First-principles data

rhombohedral TiVO3 [R-3] by r2SCAN meta-GGA => mean surface energy of the equilibrium morphology 1.472 J m⁻², Wulff area ratio A_{hkl}/A_total for the dominant form 45 %, flatness of the Wulff polyhedron 1.11, equilibrium crystal shape (ECS) elongation 1, sphericity Ψ of the equilibrium particle shape 0.94, formation energy of a 5 nm nanoparticle -2.868 eV atom⁻¹